Task: estimate the r²SCAN result for In4Ca2SrBa in R-3m, rhombohedral.
Answer: ΔH_f -0.53 eV/atom